Calculated properties

La2(CN2)NCl (Cmmm) by DFT (r2SCAN) -> shear modulus 26 GPa, Young's modulus 71 GPa
Ti2CO (R3m) by DFT (r2SCAN) -> shear modulus 148 GPa, Young's modulus 369 GPa, lateral contraction ratio ν 0.24, calculated density 5.12 g cm⁻³, bulk modulus B 238 GPa, universal anisotropy index A^U 0.48
HfIr3B4 (P63/m) by DFT (r2SCAN) -> shear modulus 112 GPa, Young's modulus 295 GPa
ordered Sr2Mg0.5Zn0.5 (P4/mmm) by DFT (r2SCAN) -> shear modulus 12.2 GPa, Young's modulus 29.6 GPa, lateral contraction ratio ν 0.22, calculated density 3.02 g cm⁻³, bulk modulus B 17.5 GPa, universal anisotropy index A^U 0.10
Dy5Sc3Ir2In2 (F-43m) by DFT (PBEsol) -> shear modulus 33 GPa, Young's modulus 86 GPa
LaRu2Ga2C (P4/mmm) by DFT (r2SCAN) -> shear modulus 97.2 GPa, Young's modulus 242 GPa, lateral contraction ratio ν 0.25, calculated density 8.48 g cm⁻³, bulk modulus B 154 GPa, universal anisotropy index A^U 0.28
CuAuWTe4 (I222) by DFT (r2SCAN) -> shear modulus 13 GPa, Young's modulus 32 GPa
C6H7BrO4 (P-1) by r²SCAN+rVV10 -> shear modulus 7.4 GPa, Young's modulus 18.2 GPa, lateral contraction ratio ν 0.23, calculated density 2.02 g cm⁻³, bulk modulus B 11.2 GPa, universal anisotropy index A^U 0.63
Ti2V3Fe (R-3m) by DFT (r2SCAN) -> shear modulus 62.5 GPa, Young's modulus 167 GPa, lateral contraction ratio ν 0.34, calculated density 6.00 g cm⁻³, bulk modulus B 170 GPa
Cd2ZnS3 (Imm2) by DFT (r2SCAN) -> shear modulus 22 GPa, Young's modulus 59 GPa
HfZr2N3 (P-3m1) by DFT (r2SCAN) -> shear modulus 161 GPa, Young's modulus 403 GPa
MgIr4B4 (P42/n) by DFT (r2SCAN) -> shear modulus 64.3 GPa, Young's modulus 177 GPa, lateral contraction ratio ν 0.37, calculated density 12.2 g cm⁻³, bulk modulus B 221 GPa, universal anisotropy index A^U 1.0